## TaRu2 [Pnma], spin-orbit: if heavy
the bands' velocities (r²SCAN, with PBEsol's spin-orbit correction) results
ωp (r2SCAN + SOC correction, if any): 3.49 eV